{"compound": "Sr4TiSn5O16", "space_group": "Cm", "method": "r2SCANh", "conventional cell volume [Å³]": 787.3, "number of atoms in the cell": 52, "volume per atom [Å³]": 15.14}
{"compound": "InGa2AsSb2", "space_group": "P3m1", "method": "SevenNet-l3i5 (machine-learned potential)", "volume of the conventional unit cell [Å³]": 179.2, "number of atoms in the cell": 6}
{"compound": "HfZrGa", "space_group": "P4/nmm", "method": "HSE06", "cell volume [Å³]": 123.8, "number of atoms in the cell": 6}
{"compound": "NiAl2", "space_group": "C2/m", "method": "PBEsol", "conventional cell volume (12 atoms) [Å³]": 159.9}
{"compound": "SiO2", "space_group": "Pna21", "method": "PET-OMAD-S (machine-learned potential)", "cell volume V [Å³]": 181.9, "number of formula units Z": 4}
{"compound": "Cs2CaMgP2", "space_group": "P-4m2", "method": "PBEsol", "unit cell volume [Å³]": 183.4, "number of formula units Z": 1}
{"compound": "MgAuAs", "space_group": "P63mc", "method": "AM05", "unit cell volume [Å³]": 114.5, "number of formula units Z": 2}
{"compound": "Li2CaSi", "space_group": "Pmmn", "method": "r2SCAN", "cell volume V [Å³]": 166.2, "number of formula units Z": 2}